Formula & Space group & Theory & Remark & Energy of mixing from LiO and NaO in the P-6m2 structure [meV/atom] \\
\hline
sodium lithium oxide (Na5LiO6) & R32 & r2SCAN & doubtful: the cell and its end members may not have kept one structure & 66.22 \\